Computed values

With Boltzmann equation in r2SCAN+rVV10, we obtain for MgAl2SiN4 [Pmn21] (temperature: 500) an average lattice thermal conductivity at 500 K from the Boltzmann transport equation with r2SCAN of 52.87 W m⁻¹ K⁻¹, a lowest principal lattice thermal conductivity at 500 K from the phonon Boltzmann equation with r2SCAN force constants of 50.78 W m⁻¹ K⁻¹, a max/min LTC anisotropy at 500 K (DFT-r2SCAN + BTE) of 1.08, an average relative linewidth ⟨Γ/ω⟩ at 500 K from the r2SCAN phonon Boltzmann equation of 0.55 % and a Wigner coherence term as a fraction of the total lattice thermal conductivity at 500 K (r2SCAN, Boltzmann transport) of 0.99 %.